## tetragonal Sr2CaMg [P4mm], (100) facet, terminated by half a layer of SrCa over SrMg
r2SCAN results
specific surface energy: 0.54 J/m²

## La2Pt4ZnSi3 [P-4m2]
r2SCAN results
cell volume per atom: 18.5 Å³/atom

## monoclinic La3NTe3 [C2/m]
r2SCAN+rVV10 results
remark: elastically unstable
single-crystal elastic constant C44: 5.6 GPa
single-crystal elastic constant C55: 23.7 GPa
single-crystal elastic constant C66: -3.7 GPa
single-crystal elastic constant C15: -12.3 GPa
single-crystal elastic constant C25: 2.1 GPa
single-crystal elastic constant C35: 1.9 GPa

## orthorhombic BiGaO3 [Pcca]
HSE06 results
computed VBM–CBM gap: 3.09 eV

## rhombohedral Zr2AlC [R3m], in the unit cell of Ti2AlC
r2SCAN results
remark: without LO-TO splitting
maximum zone-center phonon frequency (no LO-TO splitting): 688 cm-1

## Fe2Co2Ni2GaAl [P-4m2]
r2SCAN results
σ_abs/V for a small spherical nanoparticle in water at λ = 400–700 nm: 14 μm²/μm³
σ_abs/V for a small spherical nanoparticle in water at λ = 700–1350 nm: 7.8 μm²/μm³

## monoclinic Na3Sr2RuO6 [C2/m]
r2SCAN results
main component Vzz of the EFG tensor at Sr: 8.29 ×10²¹ V/m²
asymmetry parameter η of the Sr EFG tensor: 0.38
magnitude of e²qQ/h at the Sr site: 61.2 MHz
frequency of the uppermost Sr NQR line: 10.1 MHz
main component Vzz of the EFG tensor at Ru: -1.44 ×10²¹ V/m²
asymmetry parameter η of the Ru EFG tensor: 0.65

## orthorhombic Mo2Ni6P3 [Pmmn]
r2SCAN results
density of states at the Fermi energy: 0.62 per eV per atom

## amorphous (SiO2)0.851(P2O5)0.149
r2SCAN+rVV10 results
remark: a learned potential made the glass; the cells have voids
constant-volume specific heat (harmonic approximation, 500 K): 0.963 J/g·K
constant-volume specific heat (harmonic approximation, 600 K): 1.03 J/g·K

## monoclinic ordered GeTe0.8Se0.2 [C2/m]
r2SCAN + SOC results
remark: The undoped crystal's own electrons and holes change the coefficient by 10 μV/K or more up to 10¹⁸ per cm³ at 300 K, up to 10¹⁹ at 600 K and up to 10²⁰ at 900 K, and the second set's often at heavier doping and lower temperature too. Those values hang on the gap, and on giving electrons and holes the same relaxation time. r2SCAN usually makes a gap too narrow. HSE06 gives these bands a gap of 0.28 eV
undoped Seebeck coefficient α at 600 K (scattering rate ∝ DOS): 69 uV/K
undoped Seebeck coefficient α at 900 K (scattering rate ∝ DOS): 53 uV/K

## HfZrO4 [Pc], Ta on Hf's site next to a vacancy of Zr, an ordered alloy
PBE0 results
remark: the host may rearrange around Ta_Hf–v_Zr(0); Ta_Hf–v_Zr can rearrange into a lower defect; the host may rearrange around v_Zr(-1); v_Zr can rearrange into a lower defect
Eb for Ta_Hf^{1+} + V_Zr^{1-} ⇌ (Ta_Hf–V_Zr)^{0} (positive means attraction): 0.52 eV

## Hf2ZrTa3Ti6 [Cmmm]
r2SCAN+rVV10 results
density of states N(E) averaged over approximately EF ± 0.4 eV: 1.362 states/eV per atom

## orthorhombic Ba2Sb2Te5 [Pnma]
r2SCAN results
density: 5.80 g/cc
decomposition energy ΔEd (compound minus competing phases): 29 meV per atom
atomization energy per atom: 3.26 eV/atom

## orthorhombic Sr6MgZn2 [Immm]
r2SCAN results
net spin moment: 0.03 μB/atom

## LaSc5Ag4 [P4/mmm]
r2SCAN results
single-crystal elastic constant C11: 100 GPa
single-crystal elastic constant C12: 51.5 GPa
single-crystal elastic constant C13: 49.7 GPa
single-crystal elastic constant C33: 88.3 GPa
single-crystal elastic constant C44: 39.9 GPa
single-crystal elastic constant C66: 38.5 GPa

## CrMn3Te8 [R-3m]
BEEF-vdW results
remark: doubtful: it includes the strain energy of another functional's geometry
formation energy from the elements: -0.21 eV/atom

## rhombohedral Zr5Al2C3 [R-3m]
r2SCAN results
ε2 at 3 eV excluding the intraband (Drude) term: 14
ε2 at 5 eV excluding the intraband (Drude) term: 9.6

## monoclinic AuTe2Cl [Cm], (010) facet, 4.0 Å slab
HSE06 results
remark: doubtful
surface EA: 5.27 eV

## monoclinic Ba8AuO2 [C2/m]
r2SCAN+rVV10 results
cell volume per atom: 50.7 Å³/atom

## tetragonal HfZrNbPd [P4mm]
r2SCAN results
ε′(633 nm): -8.1
imaginary permittivity ε″ at 633 nm: 23

## CuAu-I ordered In0.5Ga0.5As [P-4m2]
r2SCAN+rVV10 results
electron occupation of the 4s subshell per arsenic atom: 1.5
normalized first moment of the occupied As 4s projected density of states about the VBM: -10.88 eV
electron occupation of the 4p subshell per arsenic atom: 3.7
normalized first moment of the occupied As 4p projected density of states about the VBM: -2.87 eV

## InAlAs2(110) with a VPt3 overlayer
r2SCAN with HSE06 band edges results
remark: this method failed its lab check
Schottky barrier Φn: 0.78 eV
Schottky barrier Φp: 0.58 eV

## PbSb2O6-type CaSb2O6 [P-31m], Sb on Ca's site, in the growth that favours it most
r2SCAN with HSE06 band edges results
defect formation enthalpy with the Fermi energy at midgap: -0.08 eV

## monoclinic Zr2TiNiSi4 [Pm]
HSE06 results
computed VBM–CBM gap: 0.00 eV